r²SCAN gives Ce2AcPt4 in Immm, No. 71 a V/N of 24 Å^3/atom.

r²SCAN+rVV10 gives amorphous zinc gallium tin oxide (Zn0.4Ga0.3Sn0.3O1.45) (remark: a learned potential made the glass) an optical relative permittivity ε_opt of 4.01 and a static permittivity εs of 13.8.

r²SCAN predicts that Zr2Ir5Al in Pbam, No. 55 has a real permittivity ε′ at 633 nm of 14 and an optical dielectric constant (imaginary part, 633 nm) of 21.

r²SCAN with HSE06 band edges gives chromium on the bismuth site (CrBi) in BaBiBS4 in C2/m, No. 12 a transition level ε(+2/+3) measured from the VBM of 0.71 eV, a transition level ε(+2/+3) measured down from the CBM of 2.07 eV, a transition level ε(0/+2) measured from the VBM of 1.04 eV, a transition level ε(0/+2) measured down from the CBM of 1.74 eV, a transition level ε(−1/0) measured from the VBM of 1.66 eV and a transition level ε(−1/0) measured down from the CBM of 1.13 eV.